* Cr2SiO4 in Fddd: r2SCAN+U convex hull distance ΔE_hull 90 meV per atom, ρ 4.23 g/cc
* PdO2 in P-3m1: r2SCAN+rVV10 convex hull distance ΔE_hull 32 meV per atom, atomization energy per atom 3.85 eV per atom, ρ 6.89 g/cc [measured: PdO2 (rutile, P42/mnm): density 7.44 g/cm³ (powder, pycnometric)]
* Pb3Mn3(TeO6)(PO4)2 in P321: r2SCAN+U convex hull distance ΔE_hull 5 meV per atom, ρ 5.91 g/cc, ΔHf (incl. SOC) -1.954 eV per atom [measured: Pb3Mn3(TeO6)(PO4)2 (trigonal): density 6.029 g/cm³ (X-ray density)]
* BiMgF5 in Immm: DFT-r2SCAN convex hull distance ΔE_hull 123 meV per atom, atomization energy per atom 4.21 eV per atom, ρ 5.07 g/cc, ΔHf (incl. SOC) -2.925 eV per atom
* GdI2 (gadolinium diiodide) in P63/mmc: r2SCAN+rVV10 convex hull distance ΔE_hull 0.0 meV per atom, atomization energy per atom 3.93 eV per atom, ρ 6.24 g/cc, ΔHf (incl. SOC) -1.516 eV per atom
* Cs2Ba(SeO3)2 in R-3m: DFT-r2SCAN convex hull distance ΔE_hull 35 meV per atom, atomization energy per atom 4.09 eV per atom, ρ 4.54 g/cc
* Y2Br2Cl in C2/m: r2SCAN+rVV10 convex hull distance ΔE_hull 0.0 meV per atom, atomization energy per atom 4.52 eV per atom, ρ 4.49 g/cc
* MoSeI in F-43m: DFT-r2SCAN convex hull distance ΔE_hull 19 meV per atom, atomization energy per atom 3.73 eV per atom, ρ 6.70 g/cc, ΔHf (incl. SOC) -0.582 eV per atom
* FrZnH3 in P21/c: DFT-r2SCAN convex hull distance ΔE_hull 0.0 meV per atom, ρ 4.59 g/cc, ΔHf (incl. SOC) -0.216 eV per atom
* MnTiS4 in P2/m: r2SCAN+rVV10 convex hull distance ΔE_hull 26 meV per atom, atomization energy per atom 4.58 eV per atom, ρ 3.42 g/cc
* β-selenium dioxide: r2SCAN+rVV10 convex hull distance ΔE_hull 0.0 meV per atom, atomization energy per atom 3.55 eV per atom, ρ 4.41 g/cc [measured: SeO2 (downeyite, P42/mbc): density 4.161 g/cm³ (X-ray)]
* Na2BiAuCl6 in P1: r2SCAN+rVV10 convex hull distance ΔE_hull 53 meV per atom, atomization energy per atom 3.02 eV per atom, ρ 4.17 g/cc, ΔHf (incl. SOC) -1.319 eV per atom
* Li2AgTcF8 in Cmmm: DFT-r2SCAN convex hull distance ΔE_hull 36 meV per atom, atomization energy per atom 4.04 eV per atom, ρ 4.25 g/cc
* Cs2FeAlSe4 in C2: r2SCAN+rVV10 convex hull distance ΔE_hull 41 meV per atom, atomization energy per atom 3.77 eV per atom, ρ 4.18 g/cc
* Mg3NpO6 in R-3: DFT-r2SCAN convex hull distance ΔE_hull 43 meV per atom, atomization energy per atom 5.62 eV per atom, ρ 5.67 g/cc, ΔHf (incl. SOC) -2.999 eV per atom
* RbCdAsF6 in P312: DFT-r2SCAN convex hull distance ΔE_hull 153 meV per atom, atomization energy per atom 3.50 eV per atom, ρ 3.74 g/cc